Calculated properties

HISS+SOC run on tetragonal BaAu₂O₄ (I4₁/a, #88) finished: unit cell volume (28 atoms) = 422.1 Å³
revTPSS run on o-Ni₄B₃ finished: cell volume (28 atoms) = 227.6 Å³
DFT-PBEsol run on tetragonal HgBa₂CuO₄ (P4/mmm, #123) finished: volume of the conventional unit cell = 144.3 Å³, number of formula units Z = 1
DFT-PBEsol run on tetragonal Co₄Ni₅ (I4/mmm, #139) finished: volume of the unit cell (Z = 2) = 186.9 Å³, volume per atom = 10.38 Å³